At the r2SCAN+rVV10 level, Zn<sub>2</sub>AsAt in I-42d, #122 shows an electrons per atom (filled shells, Zn 3d) of 10, a band centre from the valence band top (filled shells, Zn 3d) of -6.71 eV, an electrons per atom (filled shells, As 4s) of 1.8, a band centre from the valence band top (filled shells, As 4s) of -10.48 eV, an electrons per atom (filled shells, As 4p) of 4.6 and a band centre from the valence band top (filled shells, As 4p) of -2.04 eV.
At the MPB, on r2SCAN with the gap of HSE06 level, Bi2MgTiO6 in R3 shows a least pitch of two waveguides at 450 nm of 535 nm.
At the DFT (r2SCAN) level, La<sub>5</sub>Mg in P4/mmm, #123 shows an elastic constant (C11) of 46.7 GPa, an elastic constant (C12) of 1.0 GPa, an elastic constant (C13) of 21.8 GPa, an elastic constant (C33) of 37.9 GPa, an elastic constant (C44) of 29.3 GPa and an elastic constant (C66) of 10.5 GPa.
According to r2SCAN+rVV10, a-IGTO (In:Sn:Ga = 64:24:12) (remark: a learned potential made the glass; this method failed its lab check; its conductivities tend to be low) has a Allen-Feldman thermal conductivity at 300 K of 0.787 W/(m K) and a thermal diffusivity at 300 K of 0.317 mm²/s.